crystal  space group  theory  remark  result
Zr2O3I2  #12  r2SCAN  -  net magnetic moment 0.00 μB/formula unit
VFeBi  #194  HSE12  doubtful: the cell isn't fully relaxed; another spin order may be lower  magnetic moment per formula unit 5.92 μB
Mg5ScAl7Si5N18  P1  r2SCAN  -  total spin moment per formula unit 0.00 μB
L12 FePd3  Pm-3m  PBEsol  -  magnetic moment per formula unit 4.29 μB
SrHfN2  P4/nmm  r2SCAN  -  magnetic moment per formula unit 0.00 μB
BaMnWSnO6  F-43m  PBEsol  another spin order may be lower  net moment per formula unit 4.57 μB
Sc3Os3Ge2B  Pnma  r2SCAN  -  magnetic moment 0.00 μB/formula unit
Pb4Hf3TeO13  #160  r2SCAN  -  total spin moment 0.00 μB/formula unit
La2GeAs  #141  r2SCAN  -  magnetic moment 0.00 μB per formula unit
VNbTaO6  #102  PBEsol  not the ground state  net moment per formula unit 2.81 μB
Pd2Ni2Al  #139  PBEsol  another spin order may be lower  magnetic moment 1.02 μB/formula unit
CaCo2P2  #139  LDA  -  total spin moment per formula unit 1.13 μB
CoRu5Sn6  #12  HISS  another spin order may be lower  net moment per formula unit 5.39 μB
Fe4Ni5  #139  r2SCAN  -  total spin moment per formula unit 15.6 μB
Zn2(CN2)Cl2  C2/m  r2SCAN+D4  -  net magnetic moment 0.00 μB/formula unit
AgPS3  #12  r2SCAN+D4  -  net moment per formula unit 0.00 μB
Pb2InIBr4  #140  r2SCAN+rVV10  -  total magnetization 0.00 μB per formula unit
Cu2ZrF8  #23  r2SCAN+U  -  net moment 0.00 μB/formula unit
Ba2CuSb  Fm-3m  r2SCAN+rVV10  -  magnetic moment per formula unit 0.00 μB
U3Pt3Ga8  #44  r2SCAN  -  total magnetic moment 0.00 μB per formula unit
EuCoGa5  #123  r2SCAN  -  total spin moment 0.00 μB/formula unit
Ce2Dy6Lu4Pt3Al2Sn7O42  #164  r2SCAN  4f moments left out  total spin moment 0.00 μB per formula unit
SnAs2O7  #14  r2SCAN  -  net magnetic moment 0.00 μB/formula unit
W3VSe3Te5  P3m1  rev-vdW-DF2  another spin order may be lower  net moment per formula unit 0.84 μB
Ni2GeTe5  #166  r2SCAN+rVV10  -  total magnetic moment 0.00 μB/formula unit
SbP2O7  P21  r2SCAN  -  net magnetic moment 0.00 μB/formula unit
Ca8La8Co7RhNb8O48  #1  r2SCAN+U  -  net magnetic moment 2.00 μB per formula unit
Bi3Nb12WO36  P1  r2SCAN  the magnetic order is undecided  total spin moment 3.00 μB/formula unit
SrCa5O6  #12  HSE06  -  total spin moment per formula unit 0.00 μB
SiNI  #29  r2SCAN+rVV10  -  total spin moment 0.00 μB per formula unit
NbFeB  #189  r2SCAN  -  magnetic moment 0.4 μB/formula unit
CaMnF6  #148  optB88-vdW+U+SOC  -  magnetic moment per formula unit 3.00 μB